Q: What does r2SCAN+rVV10 with HSE06 band edges give for the rhombohedral CaPdF6(11-20)/tetragonal SnF4(001) interface?
A: The valence band lineup (CaPdF6 measured from SnF4) is 0.805 eV and the conduction band lineup (CaPdF6 measured from SnF4) is -0.303 eV.

Q: What does r²SCAN give for tetragonal V2MnIr2CuGa2 (P-4m2, #115)?
A: The magnitude of the spin contribution to the manganese magnetic moment in the presence of SOC is 3.36 μ_B.